DFT results

r2SCAN+rVV10 gives C₈H₁₂Br₂N₅ORe (#2) a mh* (15° from a*) of 8.0 mₑ and an effective hole mass 18° away from the [011] direction of 21 mₑ.
r2SCAN+rVV10 with HSE06 band edges gives hexagonal molybdenum disulfide (0001) grown on vanadium pentoxide (001) a hole barrier from MoS₂ into V₂O₅ of 2.53 eV and an electron barrier from V₂O₅ into MoS₂ of 1.15 eV.
r²SCAN predicts that the point defect Sb_Ni in 2H-BaNiO₃ (sublattice concentration 1/12) has a cell parameter a of 5.674 Å, a lattice constant c of 4.834 Å, a doped-site bond distance d_avg, averaged over the 6 nearest neighbours of 1.980 Å and a change in average atomic volume of 2.035 %.
r²SCAN gives Pd1 Y1 (#63) a mean phonon frequency ⟨ω⟩ for Y atoms of 126 cm-1 and a mean phonon frequency ⟨ω⟩ for Pd atoms of 99 cm-1.